| Compound | Symmetry | Functional | Remark | Result |
|---|---|---|---|---|
| ThHgSbP | No. 156 | HSE06 hybrid DFT | - | unit cell volume 119.5 Å³; number of atoms in the cell 4; volume per atom 29.88 Å³ |
| Hf3Zr2In3 | No. 71 | r2SCAN meta-GGA | - | unit cell volume 350.2 Å³; number of formula units Z 2; volume per atom 21.89 Å³ |
| Y4AsSbBi2 | No. 10 | PET-MAD-S 1.6 (machine-learned potential) | - | unit cell volume 234.3 Å³; number of formula units Z 1; volume per atom 29.29 Å³ |
| YNHCl | R-3m | r2SCAN+D4 | - | unit cell volume (hexagonal axes) 388.8 Å³; number of atoms in the cell 24 |
| CdI2-type GeI2 | P-3m1 | optB86b-vdW | - | unit cell volume (Z = 1) 106.6 Å³ |
| KCr2F7 | No. 65 | PET-OMat-S (machine-learned potential) | not the ground state | unit cell volume 272.6 Å³; number of formula units Z 2 |
| Ag2RhO2F | No. 164 | HSE06 hybrid DFT | - | unit cell volume (Z = 1) 75.73 Å³ |
| LiGa6Si | Cmce | r2SCAN+rVV10 | - | unit cell volume 1293 Å³; number of atoms in the cell 64; volume per atom 20.20 Å³ |
| Cd3Zn2SSe4 | No. 160 | r2SCAN+rVV10+SOC | - | unit cell volume (hexagonal axes) 757.4 Å³; number of formula units Z 3; volume per atom 25.25 Å³ |
| Sc3Ru2Zn | No. 164 | r2SCAN meta-GGA | - | unit cell volume (Z = 2) 202.3 Å³ |
| Ti2RuIrO8 | No. 35 | DFT (PBE) | - | unit cell volume 259.1 Å³; number of formula units Z 2; volume per atom 10.79 Å³ |
| CoPd4Pt4 | No. 139 | r2SCAN meta-GGA | - | unit cell volume (18 atoms) 266.4 Å³; volume per atom 14.80 Å³ |
| Ni2Ge | P63/mmc | MACE-MPA-0 (machine-learned potential) | - | unit cell volume (Z = 2) 71.24 Å³ |
| W2IrPt | No. 123 | r2SCAN meta-GGA | - | unit cell volume 60.18 Å³; number of formula units Z 1; volume per atom 15.05 Å³ |
| calcium metaplumbate | No. 161 | r2SCAN+rVV10 | - | unit cell volume (hexagonal axes, Z = 6) 420.3 Å³ |
| TiW2CrN2 | No. 99 | r2SCAN meta-GGA | - | unit cell volume (6 atoms) 66.86 Å³ |
| ZrTi2N | No. 65 | r2SCAN meta-GGA | - | unit cell volume (8 atoms) 121.3 Å³; volume per atom 15.17 Å³ |
| Zr8Ru3Pd | No. 123 | DFT (PBEsol) | - | unit cell volume 224.1 Å³; number of formula units Z 1 |
| MgPt3Sn5 | No. 15 | r2SCAN meta-GGA | - | unit cell volume (Z = 4) 786.6 Å³ |
| CsHgBr | No. 194 | r2SCAN meta-GGA | - | unit cell volume (Z = 2) 244.0 Å³ |
| Mg3Ni2O6 | I4/mmm | SevenNet-l3i5 (machine-learned potential) | doubtful: it relaxed to a cell whose proportions differ from the given one's by over 8% | unit cell volume (Z = 2) 234.6 Å³ |
| half-Heusler LiGaSn | No. 216 | r2SCAN+rVV10 | - | unit cell volume 250.0 Å³; number of atoms in the cell 12 |
| tetragonal thallium monosulfide | No. 140 | DFT-LDA | - | unit cell volume 387.3 Å³; number of formula units Z 8 |
| LaHg4In4Pb8 | I4/m | r2SCAN meta-GGA | - | unit cell volume (34 atoms) 975.1 Å³ |